Calculated properties

According to r2SCAN+rVV10, Cd3AsI3 (Pm) has a main component Vzz of the EFG tensor at As of 2.17 ×10²¹ V/m², an As-site field-gradient asymmetry parameter of 0.85, a magnitude of the As quadrupole coupling constant of 16.3 MHz and a highest zero-field quadrupole resonance frequency of the As nuclei of 9.08 MHz.

At the RS-DDH level, Sr2CdO2I2 (C2/m) shows a calculated min. direct gap of 4.859 eV.